## tritantalum pentanitride in #63
DFT (PBEsol) results
cell volume V (Z = 4): 406.7 Å³
volume per atom: 12.71 Å³

## HfMnZn2 in #139
r2SCAN meta-GGA results
cell volume (16 atoms): 253.9 Å³

## ordered CaAuAs0.5P0.5 in #12
DFT (PBEsol) results
volume of the conventional unit cell (24 atoms): 504.3 Å³

## HfPd3 in Pm-3m
r2SCAN meta-GGA results
unit cell volume (4 atoms): 62.98 Å³
volume per atom: 15.74 Å³

## Cd4HgS5 in #156
DFT (PBEsol) results
volume of the conventional unit cell: 499.2 Å³
number of formula units Z: 2

## antimony(III) selenide in #164
HSE06 hybrid DFT results
unit cell volume: 146.4 Å³
number of atoms in the cell: 5

## BeTiBO4 in #41
r2SCAN+U results
conventional cell volume: 504.0 Å³
number of atoms in the cell: 56

## Tl2TmYSe4 in P2/m
r2SCAN+rVV10 results
unit cell volume: 224.9 Å³
number of formula units Z: 1

## CoCuSn2 in P-3m1
DFT (PBEsol) results
unit cell volume (4 atoms): 69.12 Å³
volume per atom: 17.28 Å³

## Mg4Zn4SeTe7 in Pmm2
optPBE-vdW results
unit cell volume: 501.2 Å³
number of atoms in the cell: 16
volume per atom: 31.33 Å³

## Pb2Pd in #139
r2SCAN+rVV10 results
unit-cell volume (6 atoms): 145.0 Å³
volume per atom: 24.16 Å³

## Ru4GeP in #99
r2SCAN meta-GGA results
unit cell volume (Z = 1): 84.59 Å³

## AlGa3N4 in #38
MACE-MPA-0 (machine-learned potential) results
unit cell volume: 190.3 Å³
number of formula units Z: 2
volume per atom: 11.89 Å³

## Ca2LaGe2Si2 in #115
r2SCAN meta-GGA results
conventional cell volume: 165.1 Å³
number of formula units Z: 1
volume per atom: 23.58 Å³

## UTaCN in #62
r2SCAN meta-GGA results
volume of the conventional unit cell (16 atoms): 207.8 Å³

## Zr4CoAg in P4/mcc
DFT (PBEsol) results
unit cell volume: 230.0 Å³
number of formula units Z: 2

## HfP2Se7 in #5
r2SCAN+rVV10 results
cell volume (Z = 2): 609.4 Å³

## TiVFe2 in #123
DFT (PBEsol) results
unit cell volume (Z = 1): 47.99 Å³

## CaSnS3 in #62
PET-OMat-S+D3(BJ) (machine-learned potential) results
cell volume V (20 atoms): 439.2 Å³

## Pt2In2Sn in #194
DFT-LDA results
conventional cell volume (Z = 2): 204.1 Å³
volume per atom: 20.41 Å³

## Ag2HgGeTe4 in #31
r2SCAN+rVV10 results
conventional cell volume: 505.4 Å³
number of formula units Z: 2

## Zr8Ni9Si7 in #8
r2SCAN meta-GGA results
unit cell volume: 709.4 Å³
number of formula units Z: 2

## FeIr6Cu in P4/mmm
PET-OMat-S (machine-learned potential) results
unit cell volume (Z = 1): 110.8 Å³
volume per atom: 13.85 Å³

## AlP in P42/mnm
r2SCAN meta-GGA results
cell volume: 172.0 Å³
number of atoms in the cell: 8

## K2LiSb in #160
HSEsol results
volume of the unit cell (hexagonal axes): 394.0 Å³
number of atoms in the cell: 12

## ordered Hg0.5Cd0.5Se0.5Te0.5 in #156
PBEsol0 results
cell volume V: 247.5 Å³
number of atoms in the cell: 8

## Pb3ZnS2Se2 in R3m
PET-OMat-S (machine-learned potential) results
conventional cell volume (hexagonal axes): 632.7 Å³
number of atoms in the cell: 24

## δ-vanadia
MACE-MPA-0 (machine-learned potential) results
conventional cell volume (28 atoms): 304.2 Å³
volume per atom: 10.87 Å³

## MgZrAuAg in #216
HSE06 hybrid DFT results
unit cell volume (Z = 4): 300.9 Å³

## Ti4CuTe8 in #216
DFT (PBEsol) results
unit cell volume: 1334 Å³
number of formula units Z: 4

## Ga2AlBN4 in #156
DFT (PBEsol) results
unit cell volume (Z = 1): 78.47 Å³

## NbVO5 in Ama2
HSE03 results
cell volume V (28 atoms): 562.8 Å³
volume per atom: 20.10 Å³